Computed values

* Ag$_2$Sc$_2$Tc (I4/mmm): PBEsol conventional cell volume (Z = 2) 174.4 Å³
* Ga$_2$Pd$_3$Sr$_3$ (Cmcm): r2SCAN unit cell volume 771.5 Å³, number of formula units Z 4, volume per atom 24.11 Å³
* As$_3$Cu$_2$HfSc (R3m): r2SCAN cell volume (hexagonal axes) 376.7 Å³, number of formula units Z 3
* Na$_6$O$_6$W (R$\bar{3}$): r2SCAN unit-cell volume (hexagonal axes, Z = 3) 499.2 Å³